Simulation summary

AM05 gives tetragonal LaRh2SiAs (I4mm) a cell volume of 173.9 Å³ and a number of formula units Z of 2.

MS2 predicts that TiWCN (R3m) has a cell volume (hexagonal axes) of 120.1 Å³ and a number of formula units Z of 3.

DFT-PBEsol predicts that Ca6As2Cl3Br3 (P-4m2) has a cell volume of 385.9 Å³ and a number of formula units Z of 1.

rVV10 gives triclinic C14H14N4O4 (P-1) a cell volume (36 atoms) of 331.7 Å³.